Simulation summary

1. Ta5Cu in Cmmm, #65: PET-MAD-S 1.6 (machine-learned potential) cell volume 204.8 Å³, number of atoms in the cell 12, volume per atom 17.07 Å³
2. Sc2ZrO5 in Cmc21, #36: MACE-MPA-0 (machine-learned potential) conventional cell volume 446.8 Å³, number of atoms in the cell 32